{"formula": "Li2ZrGeTe4", "sg": "P2/m", "xc": "HSE06 hybrid DFT", "calculated minimum vertical gap between the valence and conduction bands [eV]": 0.64, "calculated band gap with SOC [eV]": 0.12, "calculated minimum direct band gap with spin-orbit coupling [eV]": 0.56}
{"formula": "YbCaAsCl", "sg": "R3m", "xc": "HSE06 hybrid DFT", "calculated minimum vertical gap between the valence and conduction bands [eV]": 1.50, "calculated band gap with SOC [eV]": 0.86, "calculated minimum direct band gap with spin-orbit coupling [eV]": 0.97}
{"formula": "GdRaF₅", "sg": "C2/c", "xc": "HSE06 hybrid DFT", "calculated minimum vertical gap between the valence and conduction bands [eV]": 8.93, "calculated band gap with SOC [eV]": 8.67}
{"formula": "FeCu₆O₈", "sg": "Fm-3m", "xc": "HSE06 hybrid DFT", "calculated minimum vertical gap between the valence and conduction bands [eV]": 0.91}
{"formula": "Sr₃BaS₄", "sg": "P4/mmm", "xc": "HSE06 hybrid DFT", "calculated minimum vertical gap between the valence and conduction bands [eV]": 3.27, "calculated band gap with SOC [eV]": 3.22}
{"formula": "CaSbO₂Cl", "sg": "Cmcm", "xc": "r2SCAN meta-GGA", "calculated minimum vertical gap between the valence and conduction bands [eV]": 3.91, "calculated band gap with SOC [eV]": 3.77}
{"formula": "C₉H₁₁ClCu₂O₁₀", "sg": "Cmcm", "xc": "HSE06 hybrid DFT", "calculated minimum vertical gap between the valence and conduction bands [eV]": 4.00}
{"formula": "SnIn₂S", "sg": "I-42d", "xc": "GW (G0W0@HSE06)", "calculated minimum vertical gap between the valence and conduction bands [eV]": 0.33, "QP weight at the VBM": 0.73, "QP renormalization factor Z_CBM": 0.75}
{"formula": "Pb2CeCl8", "sg": "C2/m", "xc": "HSE06 hybrid DFT", "calculated minimum vertical gap between the valence and conduction bands [eV]": 2.49, "calculated band gap with SOC [eV]": 2.34, "calculated minimum direct band gap with spin-orbit coupling [eV]": 2.38}
{"formula": "URaRbO₄", "sg": "I4mm", "xc": "HSE06 hybrid DFT", "calculated minimum vertical gap between the valence and conduction bands [eV]": 3.70}
{"formula": "boron antimonide (BSb)", "sg": "F-43m", "case": "r²SCAN-relaxed geometry", "xc": "mTASK", "calculated minimum vertical gap between the valence and conduction bands [eV]": 3.14}
{"formula": "P₂Se", "sg": "Pm", "xc": "HSE06 hybrid DFT", "calculated minimum vertical gap between the valence and conduction bands [eV]": 1.82, "calculated band gap with SOC [eV]": 1.38}
{"formula": "Sc₂NaPS₂", "sg": "P-3m1", "xc": "HSE06 hybrid DFT", "calculated minimum vertical gap between the valence and conduction bands [eV]": 2.30}
{"formula": "lithium aluminum molybdate (LiAlMo₂O₈)", "sg": "P-1", "xc": "GW (G0W0@r2SCAN)", "calculated minimum vertical gap between the valence and conduction bands [eV]": 6.29, "QP weight at the VBM": 0.76, "QP renormalization factor Z_CBM": 0.79, "calculated band gap with SOC [eV]": 6.26, "calculated minimum direct band gap with spin-orbit coupling [eV]": 6.29}
{"formula": "Y₂Si₇O₂", "sg": "R-3m", "xc": "HSE06 hybrid DFT", "calculated minimum vertical gap between the valence and conduction bands [eV]": 1.63}
{"formula": "Sn₂PbGeTe₄", "sg": "Cm", "xc": "HSE06 hybrid DFT", "calculated minimum vertical gap between the valence and conduction bands [eV]": 0.74}